r2SCAN meta-GGA gives Fe<sub>3</sub>Ni<sub>12</sub>Ru [P4/mmm, #123] an energy above hull of 28 meV/atom, a cohesive energy of 4.83 eV/atom, a states at Fermi level of 0.69 per eV per atom, an unenhanced Sommerfeld coefficient of 26.1 mJ/(mol K²) and a density of 9.13 g/cm³.
r2SCAN meta-GGA gives Ag<sub>2</sub>Cr<sub>2</sub>RhS<sub>6</sub> [C2/m, #12] an energy above hull of 68 meV/atom, a cohesive energy of 3.89 eV/atom, a states at Fermi level of 0.13 per eV per atom, an unenhanced Sommerfeld coefficient of 3.4 mJ/(mol K²) and a density of 4.61 g/cm³.
r2SCAN meta-GGA gives Sr5Sn2 [Ibam] an energy above hull of 84 meV/atom, a cohesive energy of 2.78 eV/atom, a states at Fermi level of 0.12 per eV per atom, an unenhanced Sommerfeld coefficient of 1.89 mJ/(mol K²), a density of 4.13 g/cm³ and a formation energy with spin-orbit coupling of -0.563 eV/atom.
r2SCAN meta-GGA gives Hf<sub>2</sub>VPtN [P4/mmm, #123] an energy above hull of 53 meV/atom, a cohesive energy of 6.83 eV/atom, a states at Fermi level of 0.16 per eV per atom, an unenhanced Sommerfeld coefficient of 1.90 mJ/(mol K²), a density of 13.49 g/cm³ and a formation energy with spin-orbit coupling of -1.256 eV/atom.
r2SCAN meta-GGA gives TiAl<sub>5</sub> [Cmmm, #65] an energy above hull of 79 meV/atom, a cohesive energy of 3.99 eV/atom, a states at Fermi level of 0.66 per eV per atom, an unenhanced Sommerfeld coefficient of 9.36 mJ/(mol K²) and a density of 3.21 g/cm³.
r2SCAN meta-GGA predicts that Pd13B2 [P-1] has an energy above hull of 18 meV/atom, a cohesive energy of 4.55 eV/atom, a states at Fermi level of 0.72 per eV per atom, an unenhanced Sommerfeld coefficient of 25.5 mJ/(mol K²) and a density of 11.03 g/cm³.
r2SCAN meta-GGA gives Ca<sub>8</sub>RhAg<sub>2</sub> [C2/m, #12] an energy above hull of 61 meV/atom, a cohesive energy of 2.71 eV/atom, a states at Fermi level of 0.86 per eV per atom, an unenhanced Sommerfeld coefficient of 22.2 mJ/(mol K²) and a density of 3.15 g/cm³.
r2SCAN meta-GGA gives La3Co [Pnma] an energy above hull of 29 meV/atom, a cohesive energy of 4.15 eV/atom, a states at Fermi level of 0.94 per eV per atom, an unenhanced Sommerfeld coefficient of 8.88 mJ/(mol K²) and a density of 6.59 g/cm³.
r2SCAN meta-GGA predicts that La<sub>2</sub>MgCu<sub>2</sub> [P4/mbm, #127] has an energy above hull of 0.0 meV/atom, a cohesive energy of 3.65 eV/atom, a states at Fermi level of 0.92 per eV per atom, an unenhanced Sommerfeld coefficient of 10.90 mJ/(mol K²) and a density of 5.78 g/cm³.
r2SCAN meta-GGA predicts that Sc<sub>2</sub>V<sub>3</sub>Si<sub>4</sub> [P4<sub>1</sub>2<sub>1</sub>2, #92] has an energy above hull of 0.0 meV/atom, a cohesive energy of 5.31 eV/atom, a states at Fermi level of 0.42 per eV per atom, an unenhanced Sommerfeld coefficient of 9.00 mJ/(mol K²) and a density of 4.42 g/cm³.
r2SCAN meta-GGA predicts that TiAs [P6<sub>3</sub>/mmc, #194] has an energy above hull of 0.0 meV/atom, a cohesive energy of 4.84 eV/atom, a states at Fermi level of 0.47 per eV per atom, an unenhanced Sommerfeld coefficient of 2.20 mJ/(mol K²) and a density of 5.90 g/cm³.
r2SCAN meta-GGA predicts that HoNiGa [Pnma] has an energy above hull of 0.0 meV/atom, a states at Fermi level of 0.56 per eV per atom, an unenhanced Sommerfeld coefficient of 3.96 mJ/(mol K²) and a density of 9.34 g/cm³.
r2SCAN meta-GGA gives YCu<sub>3</sub>Pt<sub>4</sub>O<sub>12</sub> [Im-3, #204] an energy above hull of 101 meV/atom, a cohesive energy of 4.64 eV/atom, a states at Fermi level of 0.27 per eV per atom, an unenhanced Sommerfeld coefficient of 13.0 mJ/(mol K²), a density of 9.69 g/cm³ and a formation energy with spin-orbit coupling of -1.028 eV/atom.
r2SCAN meta-GGA gives CoRu<sub>7</sub> [P-6m2, #187] an energy above hull of 77 meV/atom, a cohesive energy of 6.02 eV/atom, a states at Fermi level of 0.98 per eV per atom, an unenhanced Sommerfeld coefficient of 18.40 mJ/(mol K²) and a density of 12.07 g/cm³.
r2SCAN meta-GGA gives Fe5GaAl4 [P4/mmm] an energy above hull of 2 meV/atom, a cohesive energy of 4.28 eV/atom, a states at Fermi level of 0.21 per eV per atom, an unenhanced Sommerfeld coefficient of 5.0 mJ/(mol K²) and a density of 5.93 g/cm³.
r2SCAN meta-GGA gives Zr<sub>3</sub>Zn<sub>3</sub>Ga [Imm2, #44] an energy above hull of 73 meV/atom, a cohesive energy of 3.86 eV/atom, a states at Fermi level of 0.66 per eV per atom, an unenhanced Sommerfeld coefficient of 10.92 mJ/(mol K²) and a density of 7.05 g/cm³.
r2SCAN+rVV10 predicts that Pt<sub>2</sub>Bi<sub>3</sub>Sb [P2<sub>1</sub>, #4] has an energy above hull of 13 meV/atom, a cohesive energy of 4.11 eV/atom, a states at Fermi level of 0.23 per eV per atom, an unenhanced Sommerfeld coefficient of 3.30 mJ/(mol K²), a density of 12.74 g/cm³ and a formation energy with spin-orbit coupling of -0.264 eV/atom.
r2SCAN+rVV10 predicts that Rb<sub>3</sub>Ce<sub>2</sub>PaS<sub>6</sub> [C2/m, #12] has an energy above hull of 28 meV/atom, a cohesive energy of 5.02 eV/atom, a states at Fermi level of 0.57 per eV per atom, an unenhanced Sommerfeld coefficient of 16.1 mJ/(mol K²), a density of 4.58 g/cm³ and a formation energy with spin-orbit coupling of -1.976 eV/atom.
r2SCAN meta-GGA predicts that Sc<sub>2</sub>GaSb [Cmcm, #63] has an energy above hull of 41 meV/atom, a cohesive energy of 4.23 eV/atom, a states at Fermi level of 0.38 per eV per atom, an unenhanced Sommerfeld coefficient of 3.64 mJ/(mol K²), a density of 5.12 g/cm³ and a formation energy with spin-orbit coupling of -0.868 eV/atom.
r2SCAN meta-GGA gives In<sub>2</sub>Ti<sub>3</sub>S<sub>6</sub> [P-1, #2] an energy above hull of 58 meV/atom, a cohesive energy of 4.58 eV/atom, a states at Fermi level of 0.30 per eV per atom, an unenhanced Sommerfeld coefficient of 7.7 mJ/(mol K²) and a density of 3.75 g/cm³.
r2SCAN+rVV10 predicts that Ca<sub>2</sub>CoSi [Fmm2, #42] has an energy above hull of 161 meV/atom, a cohesive energy of 3.81 eV/atom, a states at Fermi level of 0.76 per eV per atom, an unenhanced Sommerfeld coefficient of 7.12 mJ/(mol K²) and a density of 2.69 g/cm³.
r2SCAN meta-GGA predicts that Ba<sub>2</sub>Al<sub>3</sub>Si<sub>2</sub> [C2/m, #12] has an energy above hull of 107 meV/atom, a cohesive energy of 3.77 eV/atom, a states at Fermi level of 0.35 per eV per atom, an unenhanced Sommerfeld coefficient of 5.74 mJ/(mol K²) and a density of 3.66 g/cm³.
r2SCAN meta-GGA predicts that Ti3NbPd2 [P4/mmm] has an energy above hull of 54 meV/atom, a cohesive energy of 5.14 eV/atom, a states at Fermi level of 1.16 per eV per atom, an unenhanced Sommerfeld coefficient of 16.38 mJ/(mol K²) and a density of 7.70 g/cm³.
r2SCAN+rVV10 predicts that La6IrSb2 [P-62m] has an energy above hull of 53 meV/atom, a cohesive energy of 5.19 eV/atom, a states at Fermi level of 0.85 per eV per atom, an unenhanced Sommerfeld coefficient of 18.09 mJ/(mol K²), a density of 7.55 g/cm³ and a formation energy with spin-orbit coupling of -0.908 eV/atom.